Computed values

| formula | space group | method | result |
|---|---|---|---|
| cubic Tm6 Zn23 | Fm-3m, No. 225 | r2SCAN | average Bader volume of Tm 17.8 Å3; average Bader volume of Zn 16.2 Å3 |
| monoclinic Ag2 Ca1 F8 Sn1 | P2/m, No. 10 | r2SCAN | average Bader volume of Ag 19.9 Å3; average Bader volume of Ca 12.3 Å3; average Bader volume of Sn 9.4 Å3; average Bader volume of F 13.8 Å3 |
| monoclinic cesium fluorosulfonate (CsSO3F) | P2_1/c, No. 14 | r2SCAN | average Bader volume of Cs 35.6 Å3; average Bader volume of S 3.9 Å3; average Bader volume of O 18.5 Å3; average Bader volume of F 16.3 Å3 |
| tetragonal Ge2 Rh1 Ru1 Y1 | I-4m2, No. 119 | r2SCAN | average Bader volume of Y 15.5 Å3; average Bader volume of Ru 19.1 Å3; average Bader volume of Rh 19.0 Å3; average Bader volume of Ge 16.9 Å3 |